Compound; Symmetry; Theory; Result
SrBiO3; R-3; MACE-MPA-0 (machine-learned potential); "cell volume V (hexagonal axes) 486.4 Å³; number of atoms in the cell 30"
ilmenite CdTiO3; -; HSE06+D3; cell volume V (hexagonal axes, Z = 6) 344.7 Å³
LaPdGa2Al; I-4m2; r2SCAN; "cell volume V 197.2 Å³; number of formula units Z 2"
Ti3Mo4; I4/mmm; HSEsol; "cell volume V 216.9 Å³; number of atoms in the cell 14"
inverse Heusler Fe2CoSi; -; r2SCAN; "cell volume V (Z = 4) 172.5 Å³; volume per atom 10.78 Å³"
rhombohedral LaMnO3; -; r2SCAN; "cell volume V (hexagonal axes) 359.1 Å³; number of formula units Z 6; volume per atom 11.97 Å³"
ScInOBr2; Cmcm; r2SCAN+rVV10; "cell volume V 504.2 Å³; number of atoms in the cell 20"
Li3NbS4; Pm-3m; r2SCAN; "cell volume V (Z = 1) 124.6 Å³; volume per atom 15.57 Å³"
Ir2B3; C2/m; r2SCAN; "cell volume V 201.6 Å³; number of atoms in the cell 20; volume per atom 10.08 Å³"
NaAu2; Fd-3m; LDA; "cell volume V 460.6 Å³; number of formula units Z 8; volume per atom 19.19 Å³"
BaSrV2O6; P4/mmm; PBEsol; cell volume V (10 atoms) 115.4 Å³
LaCN2Cl; P21/m; PBEsol; cell volume V (10 atoms) 155.1 Å³
2H-BaNiO3; P63/mmc; r2SCAN+rVV10; "cell volume V 130.0 Å³; number of formula units Z 2"
Fe5Pt; P4/mmm; r2SCAN; cell volume V (Z = 1) 75.00 Å³
MgYLu; C2; PBE; "cell volume V 345.0 Å³; number of atoms in the cell 12; volume per atom 28.75 Å³"
body-centered cubic Nb; -; PET-OMAD-S (machine-learned potential); "cell volume V 35.08 Å³; number of atoms in the cell 2"
Y2Mg2RuIr4Zn3; Pm; r2SCAN; cell volume V (Z = 1) 201.8 Å³
SrCa2O3; Immm; SevenNet-0 (machine-learned potential); "cell volume V 194.8 Å³; number of formula units Z 2"
ZrScAg8; P4/m; HISS; "cell volume V 180.7 Å³; number of formula units Z 1"
Cs3AgO2; Pnnm; r2SCAN+rVV10; cell volume V (Z = 2) 336.4 Å³
Si3Ge3N8; R3; PBE; "cell volume V (hexagonal axes) 447.3 Å³; number of formula units Z 3"
CoSBr; Pmmn; rVV10; "cell volume V (6 atoms) 120.5 Å³; volume per atom 20.08 Å³"
HfZr3Si2Ge2; Pm; rev-vdW-DF2; "cell volume V 146.3 Å³; number of formula units Z 1; volume per atom 18.28 Å³"
roquesite (CuInS2); -; PET-MAD-S 1.6 (machine-learned potential); "cell volume V 339.3 Å³; number of atoms in the cell 16"